[PBEsol] ordered MgS0.2Te0.8 [I-4m2, No. 119]: zero-frequency electronic refractive index (directional average) = 2.337, Δn (ne − no) = 0.014
[PBEsol] Sc2InAl3N6 [P-3m1]: zero-frequency electronic refractive index (directional average) = 2.791
[r²SCAN] Pb2GeSiO8 [C2/m], on the lattice of Sn2GeSiO8: zero-frequency electronic refractive index (directional average) = 2.202